Computed values

r²SCAN run on monoclinic bismuth dioxide (C2/c), uniaxial strain ∥ [001]: +3% finished: softest optical mode frequency at q = 0 (negative if unstable) = 56.91 cm^-1, orientationally averaged electronic relative permittivity ε_r,∞ = 6.194, polarization-averaged long-wavelength refractive index = 2.489
r²SCAN run on CsReCl6 (R-3m), at 3 GPa finished: volume change = -13.53 %
r2SCAN+rVV10 run on SrAg2F4 (I4/mmm) finished: volumetric mass density = 6.28 g/cc, energy above the lowest-energy combination of other phases = 14 meV atom⁻¹, cohesive energy of the solid = 4.17 eV/atom
r2SCAN+rVV10 with HSE06 band edges run on WSeS on ZrSe3 (remark: this method failed a lab check: barrier for holes) finished: VBM of the bottom layer relative to the top layer = 0.103 eV
r2SCAN+U run on orthorhombic SrNp(PO4)2 (Cmce) finished: total magnetic moment per atom = 0.25 μB/atom
r2SCAN+U run on triclinic Li2WSi2O7 (P-1) finished: electron effective mass at 22° from the normal to the bc plane = 22 m₀
r²SCAN run on rhombohedral Mg2Pd3Bi2 (R3m) finished: spectral reflectance R(λ) at 450 nm = 48 %, spectral reflectance R(λ) at 550 nm = 50 %, spectral reflectance R(λ) at 633 nm = 44 %, spectral reflectance R(λ) at 650 nm = 43 %
r2SCAN+U run on triclinic Co3Cr4(PO4)6 (P-1) finished: elastic constant C45 = -1.2 GPa, elastic constant C46 = -1.4 GPa, elastic constant C56 = 1.8 GPa
r²SCAN run on orthorhombic SrPd3Ga5 (Cmcm) finished: partial DOS of Sr 4d states at E_F per eV and Sr atom = 0.32, partial DOS of Pd 4d states at E_F per eV and Pd atom = 0.19, partial DOS of Ga 4s states at E_F per eV and Ga atom = 0.061, partial DOS of Ga 4p states at E_F per eV and Ga atom = 0.32
PBEsol run on monoclinic barium cyanamide (C2/m) finished: highest zone-center phonon frequency of the computed cell = 2008 cm^-1
r²SCAN run on orthorhombic EuIrGe2 (Cmcm) finished: bulk modulus B_0 = 100 GPa
r²SCAN run on ScHf2Ge2 (P4/mbm) finished: Ge–Ge nearest-neighbor distance = 2.69 Å, nearest-neighbour bond length d(Hf–Ge) = 2.76 Å, nearest-neighbour bond length d(Sc–Ge) = 2.78 Å
r²SCAN run on melt-quenched amorphous W80Cu15P5 (remark: a learned potential made the glass; not converged) finished: absolute Seebeck coefficient at room temperature = 0.1 μV K⁻¹
r²SCAN run on HfAuZn2 (P4/mmm) finished: unscreened plasma energy of the conduction electrons = 6.35 eV, minimum principal-axis bare plasma energy ħω_p,min = 4.71 eV, energy of the lowest plasmon mode = 14.13 eV, LSPR quality factor −ε′/ε″ (λ = 633 nm) = 0.81, percentage of solar radiation absorbed by an opaque slab = 36 %, visible light transmission (VLT) through a 10 nm film = 45 %
r2SCAN+rVV10 with HSE06 band edges run on monoclinic ZrO2(11-1) with a cubic Li2AgSb(100) overlayer finished: VBM of the film relative to the substrate = 4.99 eV, CBM of the film relative to the substrate = 0.45 eV
r²SCAN run on orthorhombic K2CdPb (Cmcm), at T = 300 K finished: phonon thermal conductivity along the a axis = 0.58 W/mK, b-direction phonon thermal conductivity k_ph = 0.56 W/mK, c-axis lattice thermal conductivity = 0.69 W/mK